Simulation summary

When Ag₂SrGeSe₄ (space group Pmn2₁) is calculated with r2SCAN+rVV10 shifted to the HSE06 gap, the RI (long-wavelength limit) is 2.57, the high-frequency relative permittivity is 6.63, the n(589 nm) is 2.93, the static electronic birefringence is 0.108, the birefringence at a wavelength of 589 nm is 0.033 and the threshold energy for direct absorption of 1 per micrometer is 2.01 eV. When the (001) surface of potassium tantalum oxide (KTa₃O₈) (space group P2₁/c) is calculated with r2SCAN, the specific surface energy is 0.54 J/m^2.